* Ni2Al5 in C2/c: r2SCAN meta-GGA unscreened free-carrier plasma energy ħω_p 4.39 eV, smallest eigenvalue of the unscreened plasma frequency tensor 3.73 eV, energy of the lowest-lying plasmon 17.34 eV, Q_LSP (−ε′/ε″) at 633 nm 0.02, αs (opaque sample) 36 %, fraction of daylight transmitted by a 10-nm-thick film 13 %
* ScAgAu2Al2 in P-3m1: r2SCAN meta-GGA unscreened free-carrier plasma energy ħω_p 5.52 eV, smallest eigenvalue of the unscreened plasma frequency tensor 5.42 eV, energy of the lowest-lying plasmon 12.41 eV, Q_LSP (−ε′/ε″) at 633 nm 0.37, αs (opaque sample) 35 %, fraction of daylight transmitted by a 10-nm-thick film 30 %
* YAuAl4 in Cmcm: r2SCAN meta-GGA unscreened free-carrier plasma energy ħω_p 3.99 eV, smallest eigenvalue of the unscreened plasma frequency tensor 3.93 eV, energy of the lowest-lying plasmon 14.74 eV, Q_LSP (−ε′/ε″) at 633 nm 0.05, αs (opaque sample) 36 %, fraction of daylight transmitted by a 10-nm-thick film 15 %
* Ca3Ga4Zn7 in C2/m: r2SCAN meta-GGA unscreened free-carrier plasma energy ħω_p 4.66 eV, smallest eigenvalue of the unscreened plasma frequency tensor 4.22 eV, energy of the lowest-lying plasmon 12.74 eV, Q_LSP (−ε′/ε″) at 633 nm 0.44, αs (opaque sample) 34 %, fraction of daylight transmitted by a 10-nm-thick film 19 %
* Hf5AlSn2 in I4/mcm: r2SCAN meta-GGA unscreened free-carrier plasma energy ħω_p 2.35 eV, smallest eigenvalue of the unscreened plasma frequency tensor 1.90 eV, energy of the lowest-lying plasmon 17.94 eV, αs (opaque sample) 47 %, fraction of daylight transmitted by a 10-nm-thick film 31 %, hyperbolic spectral bandwidth Δ(ħω) 0.00 eV
* FePt2Cu in P4/mmm: r2SCAN meta-GGA unscreened free-carrier plasma energy ħω_p 6.68 eV, smallest eigenvalue of the unscreened plasma frequency tensor 5.77 eV, Q_LSP (−ε′/ε″) at 633 nm 0.26, αs (opaque sample) 33 %, fraction of daylight transmitted by a 10-nm-thick film 17 %, hyperbolic spectral bandwidth Δ(ħω) 0.00 eV
* Ag4Al2La3 in C2/m: r2SCAN meta-GGA unscreened free-carrier plasma energy ħω_p 3.22 eV, smallest eigenvalue of the unscreened plasma frequency tensor 2.67 eV, energy of the lowest-lying plasmon 11.52 eV, Q_LSP (−ε′/ε″) at 633 nm 0.58, αs (opaque sample) 38 %, fraction of daylight transmitted by a 10-nm-thick film 35 %
* AlCo3 in Fm-3m: r2SCAN meta-GGA unscreened free-carrier plasma energy ħω_p 6.88 eV, energy of the lowest-lying plasmon 17.44 eV, Q_LSP (−ε′/ε″) at 633 nm 1.3, αs (opaque sample) 32 %, fraction of daylight transmitted by a 10-nm-thick film 34 %, ⟨ε2^inter⟩ (800–2500 nm) 20
* BCu2Rh4Y2 in I4/mmm: r2SCAN meta-GGA unscreened free-carrier plasma energy ħω_p 3.94 eV, smallest eigenvalue of the unscreened plasma frequency tensor 3.02 eV, energy of the lowest-lying plasmon 12.38 eV, αs (opaque sample) 46 %, fraction of daylight transmitted by a 10-nm-thick film 21 %, hyperbolic spectral bandwidth Δ(ħω) 0.00 eV
* Cu3Pd2Sr3 in Cmcm: r2SCAN meta-GGA unscreened free-carrier plasma energy ħω_p 3.25 eV, smallest eigenvalue of the unscreened plasma frequency tensor 2.84 eV, energy of the lowest-lying plasmon 7.43 eV, Q_LSP (−ε′/ε″) at 633 nm 0.21, αs (opaque sample) 46 %, fraction of daylight transmitted by a 10-nm-thick film 39 %
* In3Ni2Y in Cmcm: r2SCAN meta-GGA unscreened free-carrier plasma energy ħω_p 3.77 eV, smallest eigenvalue of the unscreened plasma frequency tensor 3.38 eV, energy of the lowest-lying plasmon 12.80 eV, Q_LSP (−ε′/ε″) at 633 nm 0.09, αs (opaque sample) 41 %, fraction of daylight transmitted by a 10-nm-thick film 24 %
* AlPd15Sn4 in P4/mmm: r2SCAN meta-GGA unscreened free-carrier plasma energy ħω_p 2.79 eV, smallest eigenvalue of the unscreened plasma frequency tensor 2.38 eV, Q_LSP (−ε′/ε″) at 633 nm 0.24, αs (opaque sample) 36 %, fraction of daylight transmitted by a 10-nm-thick film 15 %, hyperbolic spectral bandwidth Δ(ħω) 0.00 eV